First-principles data

Crystal; Space group; System; Method; Remark; Result; measured
AgNbO(SeO₃)₂; Cmcm; -; r2SCAN + spin-orbit coupling; The holes are so heavy that they may hop rather than move in bands, which the calculation assumes; "conductivity-to-relaxation-time ratio (undoped, a direction, 900 K) 4.3e-05 ×10¹⁸ per Ω m s; undoped electrical conductivity over relaxation time along the b axis at 900 K 0.00010 ×10¹⁸ per Ω m s; conductivity-to-relaxation-time ratio (undoped, c direction, 900 K) 0.00089 ×10¹⁸ per Ω m s"; -
Ba₃Gd₄O₉; R3; -; r²SCAN; -; stiffness matrix element C15 -0.2 GPa; -
Sr₂Ca₂BiSbO; I4mm; -; r2SCAN+rVV10; -; "energy above the ground-state hull 1 meV/atom; energy of cohesion 4.22 eV per atom; ρ 5.13 g/cm3; formation enthalpy with spin-orbit coupling -1.852 eV per atom"; -
Rb₂W₂O₃(O₂)₄·3H₂O; P1̄; -; r²SCAN; -; "B/G ratio 2.41; P-wave velocity V_P 2.96 km/s; shear-wave speed c_s 1.53 km/s; average sound velocity 1.71 km/s; θ_Debye 221 K; minimum lattice thermal conductivity 0.63 W m-1 K-1"; -
Rh₅CuIn₆; P2/m; -; r²SCAN; -; volume 16.5 A^3/atom; -
CdZn₂Te₃; C222₁; -; Stillinger-Weber (force field); -; min. optical phonon freq. at Γ (imag. as negative) 62.75 cm-1; -
BaPdS2; Cmcm; -; r2SCAN+rVV10; without LO-TO splitting; highest Γ-point phonon frequency 341 cm-1; -
high-pressure clinoenstatite (magnesium metasilicate); -; +1% (100) biaxial strain; DD-RSH-CAM; -; calculated band gap 8.85 eV; unstrained MgSiO3 (enstatite, Pbca): band gap 8.8 eV (300 K, normal-incidence specular reflectance)
Au₁₀ZnAg; C2/m; -; PET-MAD-S 1.6 (machine-learned potential); -; K_0 113 GPa; -
ordered LiTa₀.₅Nb₀.₅O₃; R3; Nb vacancy; r2SCAN with HSE06 band edges; further charges may be stable; "E(3+/0) - E_VBM 1.48 eV; E_CBM - E(3+/0) 3.62 eV; E(0/5-) - E_VBM 2.35 eV; E_CBM - E(0/5-) 2.75 eV"; -
SrMn4S8; R-3m; -; r²SCAN; -; "stiffness matrix element C11 82.2 GPa; stiffness matrix element C12 38.9 GPa; stiffness matrix element C13 16.7 GPa; stiffness matrix element C33 54.1 GPa; stiffness matrix element C44 12.8 GPa; stiffness matrix element C14 0.6 GPa"; -
ZrIrAl; P6̄2m; -; r²SCAN; metallic, and in good metals electrons carry most of the heat; "B/G ratio 3.71; P-wave velocity V_P 4.93 km/s; shear-wave speed c_s 2.19 km/s; average sound velocity 2.48 km/s; θ_Debye 285 K; minimum lattice thermal conductivity 0.77 W m-1 K-1"; -